| formula | space group | theory | cell volume (8 atoms) [Å³] |
|---|---|---|---|
| TaIr2Ga | I4/mmm | rMS-RPBEl | 119.3 |